Computed values

formula	symmetry	case	functional	surface energy [J m⁻²]
ordered Cd₀.₆Zn₀.₄S(1 0 0) surface	Imm2	7.9 Å film	Stillinger-Weber (force field)	1.01